DFT results

V₂IrSrO₈ in P3̄m1
functional: HSE06 hybrid DFT
computed band gap: 0.95 eV

Ti8TaW11N20 in Pm
functional: r2SCAN meta-GGA
density: 12.03 g/cm³
cohesive energy: 6.81 eV/atom
states at Fermi level: 0.16 per eV per atom